First-principles data

r²SCAN predicts that Ca2Cu3Ge4Pt (P-4m2, tetragonal) (remark: metallic, and in good metals electrons carry most of the heat) has a bulk over shear modulus of 3.22, a longitudinal sound speed of 4.27 km/s, a transverse sound speed of 2.00 km/s, a mean sound speed of 2.26 km/s, a Debye temperature of 258 K and a minimum lattice thermal conductivity of 0.68 W/(m K).
SevenNet-l3i5 (machine-learned potential) gives Au4Cu3 (I4/mmm, tetragonal) a bulk modulus of 131 GPa.
r²SCAN gives ClFe2O10P3 (Pmn2_1, orthorhombic) a volume of 14 Å³ per atom.
r²SCAN gives Mg2Pd5Pt (Pbam) a permittivity at 633 nm (ε1) of -6.2 and a permittivity at 633 nm (ε2) of 17.
r²SCAN predicts that BaH6N3Rb (C2/c, monoclinic) has a mean Bader charge (Rb) of 0.83 e, a mean Bader charge (Ba) of 1.57 e, a mean Bader charge (N) of -1.37 e and a mean Bader charge (H) of 0.28 e.
r²SCAN predicts that amorphous Zr0.61W0.39 (remark: a learned potential made the glass; some cells are partly ordered; not converged) has a thermopower at 300 K of 4.1 μV/K.
r2SCAN+rVV10 gives AlSe3Si (P-31m, trigonal) (temperature: 600 K) a lattice thermal conductivity (a) of 5.3 W/(m K), a lattice thermal conductivity (b) of 5.3 W/(m K) and a lattice thermal conductivity (c) of 0.86 W/(m K).
r²SCAN gives AlLaNiZn (R3m, rhombohedral) a mean Bader charge (La) of 1.35 e, a mean Bader charge (Ni) of -1.57 e, a mean Bader charge (Zn) of -0.80 e and a mean Bader charge (Al) of 1.02 e.
r²SCAN predicts that the 99Ru Mössbauer parameters of Ge2MgRu2Sr (P4mm, tetragonal) has an isomer shift against Ru metal (Ru) of -0.50 mm/s, a quadrupole coupling (Ru) of 0.49 mm/s, a field gradient Vzz (Ru) of 6.35 ×10²¹ V/m² and a field gradient's asymmetry (Ru) of 0.36.
HSE06 + SOC gives electrons in the conduction band of C4H12N12Na2O6 (C2/m, monoclinic) (remark: The electrons are so heavy that they may hop rather than move in bands, which the calculation assumes) a Seebeck coefficient at 900 K (doping 1e+18 per cm³) of -757 μV/K, a Seebeck coefficient at 900 K (doping 1e+19 per cm³) of -559 μV/K, a Seebeck coefficient at 900 K (doping 1e+20 per cm³) of -359 μV/K and a Seebeck coefficient at 900 K (doping 1e+21 per cm³) of -148 μV/K.
HSE06 + SOC predicts that Bi3S6Sc (P2_1/m, monoclinic) has a undoped Seebeck coefficient (best conducting, 600 K) of -587 μV/K, a undoped Seebeck coefficient (best conducting, 900 K) of -429 μV/K, a undoped Seebeck coefficient (second, 900 K) of 48 μV/K, a undoped Seebeck coefficient (third, 600 K) of 93 μV/K and a undoped Seebeck coefficient (third, 900 K) of 77 μV/K.
r²SCAN predicts that the 4H-SiC/a-Y0.7B0.3O1.5 interface (remark: a learned potential made the glass) has an insulator density of 4.360 g/cm³ and an insulator's optical permittivity of 3.349.